crystal & space group & case & functional & remark & result \\
\hline
PbN3I & P2_1/m & - & DFT (PBEsol) & doubtful & conduction-band effective mass 0.92 mₑ \\
a-La$_{18.18}$Si$_{18.18}$O$_{63.64}$ (at.%) & - & Si-on-O antisite defect (SiO), avg. over sites, E$_F$ = 0 at the VBM, references Si (elemental) and O$_2$ (molecule) & r2SCAN meta-GGA & the same calculation in HSE06 failed its lab check; a learned potential made the glass & ΔE$_f$ (charge state +2) 1.32 eV; ΔE$_f$ (charge state +1) 4.51 eV; ΔE$_f$ (charge state 0) 7.31 eV; ΔE$_f$ (charge state -1) 11.25 eV; ΔE$_f$ (charge state -2) 14.76 eV \\
Hf$_2$Ni$_2$Cu & Immm, #71 & - & r2SCAN meta-GGA & metallic, and in good metals electrons carry most of the heat & Pugh's ratio B/G 2.92; v$_l$ 4.52 km/s; transverse sound velocity 2.19 km/s; average sound velocity 2.46 km/s; Debye temperature 297 K; minimum lattice thermal conductivity 0.81 W/(m K) \\
FeSeO4·H2O & C2/c & - & r²SCAN+U & - & V$_{zz}$(Se) -3.50 ×10²¹ V/m²; electric field gradient asymmetry η at the selenium nucleus 0.86 \\
Ir$_2$Zn & Cm, #8 & - & r2SCAN meta-GGA & - & density of states at the Fermi energy including spin-orbit interaction 0.66 per eV per atom; cohesive energy with SOC 4.88 eV/atom \\
AlHfNbO6 & P-31c & - & r2SCAN meta-GGA & - & lowest ω$_{opt}$(Γ) (< 0 if imaginary) -46.18 1/cm; orientationally averaged electronic relative permittivity ε$_r$,∞ 4.763; long-wavelength refractive index n$_∞$ averaged over polarisation directions 2.182; optical birefringence (extraordinary minus ordinary) -0.308 \\
Fe$_3$Al(110) with an YSi(010) overlayer & - & - & r²SCAN+rVV10 & - & interfacial work of separation 2.19 J m⁻²; shortest film–substrate distance 2.89 angstrom; contact potential V$_c$ -2.25 eV \\
In$_6$PSb$_5$ & C222, #21 & - & DFT (PBEsol) & - & lowest ω$_{opt}$(Γ) (< 0 if imaginary) 36.59 1/cm \\
AgPO3 & P21/c & - & r2SCAN meta-GGA & - & number of electrons in occupied 4d states per Ag atom 9.9; mean energy of the filled silver 4d states measured from the valence band edge -1.42 eV; number of electrons in occupied 3p states per P atom 1.1; mean energy of the filled phosphorus 3p states measured from the valence band edge -6.83 eV; number of electrons in occupied 2p states per O atom 4.9; mean energy of the filled oxygen 2p states measured from the valence band edge -4.29 eV \\
RhTaO$_4$ & I4$_1$md, #109 & (110) surface, 2 O termination above RhTa, from the bulk band edges & r2SCAN meta-GGA & - & surface EA 5.42 eV \\
BaCuAs & P63/mmc & electrons & r²SCAN + SOC & The undoped crystal's own electrons and holes change the coefficient by 10 μV/K or more up to 10²⁰ per cm³ at 300 K, up to 10²⁰ at 600 K and up to 10²¹ at 900 K, and the second set's often at heavier doping and lower temperature too. Those values, of which some even have their sign reversed, hang on the overlap, and on giving electrons and holes the same relaxation time. r2SCAN can close a real gap. HSE06 gives these bands a gap of 0.10 eV & S (900 K, doping 1e+20 cm⁻³) -17 uV/K; S (900 K, doping 1e+21 cm⁻³) -82 uV/K \\
C$_2$Cl$_4$N$_3$P & Cmcm, #63 & -2% uniaxial strain parallel to [001] & HSE06+D3 & - & calculated E$_{gap}$ 4.95 eV \\
anti-Th3P4-type La$_4$Sb$_3$ & - & (100) surface, half a plane of Sb termination above 2 La & r²SCAN+rVV10 & - & vacuum work function 3.05 eV \\
Ba$_2$Yb(BO$_3$)$_2$Cl & P2$_1$/m, #11 & (10-1) surface, Ba (out of BaO) termination above O, O (out of BaO) and B, from the bulk band edges & r2SCAN meta-GGA & - & VBM depth below vacuum 4.01 eV \\
K3NaW2O8 & C2/c & holes & HSE06 + SOC & The holes are so heavy that they may hop rather than move in bands, which the calculation assumes & peak relaxation-time-normalized power factor at 300 K 11 ×10¹⁰ W/(m K² s); peak relaxation-time-normalized power factor at 600 K 11 ×10¹⁰ W/(m K² s); peak relaxation-time-normalized power factor at 900 K 10 ×10¹⁰ W/(m K² s) \\
MgMn$_2$(PO$_4$)$_2$F$_2$ & P1, #1 & - & r²SCAN+U & - & formation enthalpy -2.57 eV/atom \\
Cs$_2$FeCrS$_4$ & Fddd, #70 & - & r²SCAN+rVV10 & - & V$_{zz}$(Cs) 2.53 ×10²¹ V/m²; electric field gradient asymmetry η at the cesium nucleus 0.48; abs(C$_Q$) for Cs 0.210 MHz; maximum cesium nuclear quadrupole resonance (NQR) frequency 0.044 MHz; V$_{zz}$(Fe) -2.26 ×10²¹ V/m²; electric field gradient asymmetry η at the iron nucleus 0.10 \\
Ca$_4$CuZn & P4/mmm, #123 & - & r2SCAN meta-GGA & - & wavelength of the reflectance dip 440 nm; dip reflectance 41 % \\
(NH4)2SrFe(CN)6 & P21/c & - & r²SCAN+rVV10 & - & formation enthalpy -0.25 eV/atom \\
Sr4Mn3Ge3O15 & P63/m & - & r²SCAN+U & - & Fermi-level density of states 0.14 per eV per atom \\
Ac$_2$Fe$_3$CoSi$_4$ & P-4m2, #115 & - & r2SCAN meta-GGA & - & free-carrier plasma frequency 1.87 eV; r.m.s. Fermi speed 2.14 ×10⁵ m/s; ρλ 32.6 ×10⁻¹⁶ Ω m²; lowest Drude plasma frequency 1.72 eV; largest principal plasma frequency 2.12 eV; ρλ product along the best axis 25.7 ×10⁻¹⁶ Ω m² \\
Ba2MgAgAu & P4/nmm & - & r2SCAN meta-GGA & - & average partial charge on barium by Bader partitioning 1.18 e; average partial charge on magnesium by Bader partitioning 1.22 e; average partial charge on silver by Bader partitioning -2.20 e; average partial charge on gold by Bader partitioning -1.39 e \\
C$_{11}$H$_{10}$Br$_2$O$_2$ & P-1, #2 & - & r²SCAN+rVV10 & - & calculated E$_{gap}$ 4.13 eV \\
NbPtSi & Pnma & Fe substituting for Pt, 1 in 8 & r2SCAN meta-GGA & - & N(E) within ~0.4 eV of E$_F$ 0.503 states/eV per atom \\